First-principles data

Y2MoCrSi2C [Cm] was studied in r2SCAN meta-GGA, where its volume per atom equals 17 Å3/atom.

Within HSE06 + SOC, electron transport in ordered Hf0.5Ti0.5O2 [P-1] (remark: The electrons are so heavy that they may hop rather than move in bands, which the calculation assumes) is found to have a thermopower at room temperature for a doping level of 1e+18 cm⁻³ of -747 uV/K, a thermopower at room temperature for a doping level of 1e+19 cm⁻³ of -549 uV/K, a thermopower at room temperature for a doping level of 1e+20 cm⁻³ of -352 uV/K and a thermopower at room temperature for a doping level of 1e+21 cm⁻³ of -167 uV/K.

Within r2SCAN+U, W2VAlO8 [P2/c] (for T = 600 K) is found to have a κ_L ∥ a (within one 100 nm grain) of 4.4 W/m-K, a lattice thermal conductivity κ_L of an individual 100 nm crystallite along the b axis of 3.6 W/m-K and a κ_L along c in a single 100 nm grain of 3.8 W/m-K.

FeVTi4 [C2/m] was studied in r2SCAN meta-GGA, where its (ρλ)_max (worst transport axis) equals 25.5 ×10⁻¹⁶ Ω m².

SnPdSe3 [C2/m] was studied in r2SCAN+rVV10, where its conduction-band density-of-states effective mass equals 0.63 m_e, its effective conduction band density of states (300 K) equals 1.3e+19 cm^-3, its E_CB2 − E_CB1 equals 0.31 eV, its hole effective mass m_h* equals 0.95 m_e, its hole DOS mass m_dh equals 1.1 m_e and its N_v at room temperature equals 2.8e+19 cm^-3.

Within r2SCAN+rVV10, CsNaPtP2 [Cmcm] is found to have a volume per atom of 25 Å3/atom.

Within r2SCAN shifted to the HSE06 gap, AmLi3O4 [I4/mmm] is found to have an ordinary index n_o at 589 nm (E ⊥ c) of 2.09 and a n (E ∥ c, λ = 589 nm) of 2.28.

The (110) face of In8Ra8O19 [Cm] was studied in r2SCAN meta-GGA, where its specific surface energy equals 0.9 J/m2.

CoRb2F4 [I4/mmm] was studied in r2SCAN meta-GGA, where its ΔH_f equals -2.7 eV atom⁻¹.

A random solid solution of AsSbTe3 [R-3m] was studied in r2SCAN+rVV10, where its ΔH_mix equals 8.4 meV/atom, its enthalpic interaction parameter equals 0.084 eV per shared site, its mass density equals 6.23 g cm⁻³ and its relative volume of mixing ΔV_mix/V_Vegard equals 1.1 %.

Within r2SCAN meta-GGA, Ag4Zn5Al2 [P2/m] is found to have an unscreened Drude plasma frequency ħω_p of 6.09 eV, an unscreened plasma energy (minimum over polarisation directions) of 5.95 eV, a lowest plasmon energy of 11.52 eV, a −ε′/ε″ (633 nm) of 0.78, a fraction of incident sunlight absorbed by an opaque specimen of 23 % and a luminous transmittance T_lum for a 10 nm thin film of 15 %.

Within HSE06 hybrid DFT, the (110) face of Ga3Ti2 [P4/m] (4.4 Å thick) is found to have a calculated energy band gap of 0.0 eV.

Within r2SCAN meta-GGA, Pd8MnV2 [C2/m] is found to have a ΔH_f of -0.3 eV atom⁻¹.

Within r2SCAN meta-GGA, ordered Cs0.75Na0.25Pb [Cmcm] is found to have an energy offset between the first and second valence bands of 0.00 eV.

Cu4Pd3Mn [I4/mmm] was studied in r2SCAN meta-GGA, where its Mn 3d electron count per atom (filled states) equals 5.5, its barycentre of the filled part of the Mn 3d band referenced to the Fermi energy equals -3.45 eV, its Pd 4d electron count per atom (filled states) equals 9.5, its barycentre of the filled part of the Pd 4d band referenced to the Fermi energy equals -3.01 eV, its Cu 3d electron count per atom (filled states) equals 9.8 and its barycentre of the filled part of the Cu 3d band referenced to the Fermi energy equals -2.68 eV.

amorphous Hf0.74Sc0.26O1.87 was studied in r2SCAN+rVV10 (remark: a learned potential made the glass; this method failed its lab check; its conductivities tend to be low), where its thermal conductivity at room temperature from Allen-Feldman theory equals 0.858 W/m-K and its α(300 K) equals 0.336 mm²/s.